DFT results

- Mg2Pd2Sn [No. 127]: DFT (r2SCAN) plasma frequency 5.66 eV, rms Fermi velocity 8.47 ×10⁵ m/s, resistivity times mean free path 13.8 ×10⁻¹⁶ Ω m², lowest plasma frequency 5.50 eV, highest plasma frequency 5.97 eV, resistivity times mean free path along best axis 12.4 ×10⁻¹⁶ Ω m²
- Mo3O8ScZn [No. 9]: r2SCAN+U rms displacement along one axis at 0 K (Zn) 0.041 Å, rms displacement along one axis at 0 K (Sc) 0.042 Å, rms displacement along one axis at 0 K (Mo) 0.033 Å, rms displacement along one axis at 0 K (O) 0.054 Å
- Pb2BiI [R-3m]: hybrid DFT (HSE06) formation energy -0.27 eV per atom
- Ga2MgN4Sn(111) surface [No. 121]: r2SCAN+rVV10 (remark: may be polar) surface energy 2.45 J/m²
- GaNiZr [No. 189]: DFT (r2SCAN) field gradient Vzz (Zr) 3.22 ×10²¹ V/m², field gradient's asymmetry (Zr) 0.89, quadrupole coupling size (Zr) 13.7 MHz, highest NQR line (Zr) 3.69 MHz, field gradient Vzz (Ga) -2.76 ×10²¹ V/m², field gradient's asymmetry (Ga) 0.74
- AlLa2OSr [No. 123]: r2SCAN+rVV10 nearest neighbours (La–O) 2.52 Å, nearest neighbours (Sr–O) 2.53 Å, nearest neighbours (Sr–Al) 3.57 Å
- Ag4Pt [No. 12]: DFT (r2SCAN) mean Bader basin volume (Pt) 18.9 Å³, mean Bader basin volume (Ag) 16.2 Å³
- Ca3Si2O7 [P21/c], Ca 2p core level, reference: calcium, in space group 225: DFT (r2SCAN) binding energy from the valence band top 344.29 eV, binding energy shift -1.91 eV, initial state part of the shift -4.94 eV, screening part of the shift 3.03 eV
- Cd2HgSe3 [No. 9], lithium-on-cadmium substitution, 4a site at (0.0, 0.25, 0.5): r2SCAN+rVV10 with HSE06 band edges transition level above valence band (0/-1) 0.04 eV, transition level below conduction band (0/-1) 0.90 eV
- CaHgO2 [No. 166], face: (0 0 1): a learned potential, on slabs that it relaxed and DFT didn't mean surface energy of the equilibrium shape, from slabs that a learned potential relaxed and DFT didn't 0.54 J/m², share of the equilibrium shape on its main form of face, from slabs that a learned potential relaxed and DFT didn't 100 %, flatness of the equilibrium shape, from slabs that a learned potential relaxed and DFT didn't 1, elongation of the equilibrium shape, from slabs that a learned potential relaxed and DFT didn't 2.14, sphericity of the equilibrium shape, from slabs that a learned potential relaxed and DFT didn't 0.73, share of the equilibrium shape on {001}, from slabs that a learned potential relaxed and DFT didn't 0.00 %
- BaNaSbSe3 [No. 14]: r2SCAN+rVV10 energy above hull 0.0 meV/atom, cohesive energy 3.68 eV/atom, density 4.77 g/cm³, formation energy with spin-orbit coupling -1.300 eV/atom
- NbW3S7Se [P3m1]: optB88-vdW density of states within about 0.4 eV of the Fermi level 0.216 states/eV per atom